{"compound": "Hf1 O6 Sn2", "space_group": "No. 162", "method": "HSE06", "volume of the conventional unit cell (9 atoms) [Å³]": 108.5, "volume per atom [Å³]": 12.05}
{"compound": "P1 S2 Zr2", "space_group": "No. 12", "method": "r2SCAN+D3(BJ)", "volume of the conventional unit cell (Z = 2) [Å³]": 208.1, "volume per atom [Å³]": 20.81}
{"compound": "Ge1 O6 Ru2", "space_group": "No. 113", "method": "r2SCAN", "volume of the conventional unit cell (72 atoms) [Å³]": 727.9}
{"compound": "Cl2 Nb1 S4 Tl5", "space_group": "No. 38", "method": "r2SCAN+rVV10", "volume of the conventional unit cell (24 atoms) [Å³]": 733.0}
{"compound": "Co2 Fe2 Mn1", "space_group": "No. 69", "method": "MEAM (force field)", "volume of the conventional unit cell (20 atoms) [Å³]": 231.2}
{"compound": "La3Te4", "space_group": "I-43d", "method": "SCAN", "volume of the conventional unit cell [Å³]": 910.3, "number of formula units Z": 4}
{"compound": "Al6 Co3 Ni2 Rh1", "space_group": "No. 139", "method": "HISS", "remark": "doubtful", "volume of the conventional unit cell [Å³]": 291.9, "number of atoms in the cell": 24}
{"compound": "As2 Ni9 Zn1", "space_group": "No. 139", "method": "r2SCAN", "volume of the conventional unit cell [Å³]": 267.6, "number of atoms in the cell": 24}
{"compound": "Cd1 Cs1 F2 I1", "space_group": "No. 47", "method": "PBE+D3(BJ)", "volume of the conventional unit cell [Å³]": 272.6, "number of atoms in the cell": 10, "volume per atom [Å³]": 27.26}
{"compound": "Au4 Rh1 Sc5", "space_group": "No. 123", "method": "PET-OMat-S (machine-learned potential)", "volume of the conventional unit cell (10 atoms) [Å³]": 191.2}
{"compound": "Al1 C1 Zr2", "space_group": "No. 160", "method": "HSE03", "volume of the conventional unit cell (hexagonal axes) [Å³]": 207.1, "number of atoms in the cell": 12, "volume per atom [Å³]": 17.26}
{"compound": "Cl6 Ra2 Sr1", "space_group": "No. 139", "method": "r2SCAN+rVV10", "volume of the conventional unit cell [Å³]": 585.4, "number of atoms in the cell": 18, "volume per atom [Å³]": 32.52}
{"compound": "B1 Cl1 H4 Na2", "space_group": "No. 88", "method": "r2SCAN+rVV10", "volume of the conventional unit cell [Å³]": 378.6, "number of atoms in the cell": 32}
{"compound": "Al2 Ga1 Te3", "space_group": "No. 12", "method": "HSE06", "volume of the conventional unit cell (Z = 4) [Å³]": 823.0}
{"compound": "Sn1 U1", "space_group": "No. 166", "method": "OFR2", "volume of the conventional unit cell (hexagonal axes, 6 atoms) [Å³]": 137.8}
{"compound": "Al1 Au2 Ti1", "space_group": "No. 123", "method": "r2SCAN", "volume of the conventional unit cell (4 atoms) [Å³]": 65.92}